Calculated properties

1. beta-GaS: a thermal average over PBEsol's bands (fitted to HSE06's) HSE06 hole conductivity mass m*_cond 0.571 mₑ